{"compound": "BaMg4", "space_group": "I4/mmm", "method": "r2SCAN", "5p orbital population per Ba atom (occupied states)": 6.0, "occupied Ba 5p band center relative to the Fermi level [eV]": -13.89}
{"compound": "ZrCu7In5", "space_group": "Imm2", "method": "r2SCAN", "Fermi-level DOS projected onto Zr 4d orbitals (per eV per Zr atom)": 1.07, "Fermi-level DOS projected onto Cu 3d orbitals (per eV per Cu atom)": 0.087, "Fermi-level DOS projected onto In 5s orbitals (per eV per In atom)": 0.047, "Fermi-level DOS projected onto In 5p orbitals (per eV per In atom)": 0.27}
{"compound": "PdTeSe", "space_group": "Pmn21", "method": "r2SCAN", "ε″ (interband, 0.5 eV)": 71, "ε″ (interband, 0.75 eV)": 57, "ε″ (interband, 1 eV)": 30, "ε″ (interband, 1.25 eV)": 20, "ε″ (interband, 1.5 eV)": 19, "ε″ (interband, 2 eV)": 13}
{"compound": "Zr2Ni2Pd", "space_group": "Immm", "method": "r2SCAN", "ΔEf [eV atom⁻¹]": -0.5}
{"compound": "rhombohedral perovskite CsGeBr3", "method": "r2SCAN+rVV10 and r2SCAN", "Froehlich coupling parameter of the electron polaron": 1.59, "binding energy of the electron polaron [meV]": 32, "electron polaron mass [mₑ]": 0.29, "hole Fröhlich coupling constant": 1.22, "Eb (hole polaron) [meV]": 25, "effective mass of the hole polaron [mₑ]": 0.16}
{"compound": "VAu", "space_group": "P4/nmm", "method": "r2SCAN", "density of electronic states g(E) within roughly 0.2 eV on either side of the Fermi level [states/eV per atom]": 0.615, "DOS spin polarization near EF [%]": 24.11, "largest atomic spin magnetic moment [μB]": 0.844, "isotropically averaged Drude plasma energy [eV]": 4.336, "basal-plane Drude plasma energy ħω_p [eV]": 4.862, "free-carrier plasma energy in the c direction [eV]": 3.021}
{"compound": "AgCd2InSe4", "space_group": "I-42m", "system": "free carriers (electrons)", "method": "r2SCAN + SOC", "remark": "The undoped crystal's own electrons and holes change the coefficient by 10 μV/K or more up to 10¹⁸ per cm³ at 900 K, and the second set's often at heavier doping and lower temperature too. Those values hang on the gap, and on giving electrons and holes the same relaxation time. r2SCAN usually makes a gap too narrow. HSE06 gives these bands a gap of 1.13 eV", "300 K Seebeck coefficient when doped to 1e+18 carriers per cubic centimeter [μV K⁻¹]": -186, "300 K Seebeck coefficient when doped to 1e+19 carriers per cubic centimeter [μV K⁻¹]": -61}
{"compound": "Ga2SiTe", "space_group": "I-42d", "method": "r2SCAN+rVV10 shifted to the HSE06 gap", "calculated offset of the absorption onset above the band gap [eV]": 0.48, "direct absorption onset at α = 10 μm⁻¹ [eV]": 2.43, "α_dir(589 nm) [per μm]": 2.5, "theoretical maximum power conversion efficiency of a 0.5 μm thick solar cell from direct absorption [%]": 17.2}
{"compound": "CaAl1.75Lu0.25O4", "space_group": "Pnma", "system": "substitutionally disordered alloy", "method": "HSE06", "calculated band-gap energy (incl. SOC) [eV]": 6.16, "calculated Eg bowing factor [eV]": 1.90, "band gap bowing with SOC [eV]": 3.61}
{"compound": "Sr2TaN3", "space_group": "Cmc21", "system": "S_N, Wyckoff position 8b at (0.14, 0.2, 0.53), most favourable chemical potential limit for the defect", "method": "r2SCAN with HSE06 band edges", "remark": "further charges may be stable", "charge-state -1 formation energy (EF at the VB maximum) [eV]": 5.82}
{"compound": "Y4MnSe7", "space_group": "Cm", "method": "r2SCAN+rVV10 shifted to the HSE06 gap", "RI (long-wavelength limit)": 2.70, "electronic part of the relative permittivity (εel)": 7.31, "index of refraction at 589 nm": 2.98, "birefringence in the long-wavelength limit": 0.077, "birefringence at 589 nm": 0.133, "direct absorption onset at α = 1 μm⁻¹ [eV]": 2.14}
{"compound": "Mg2CdZn2Se5", "space_group": "Imm2", "system": "(100) surface", "method": "r2SCAN", "surface energy γ [J m-2]": 0.5}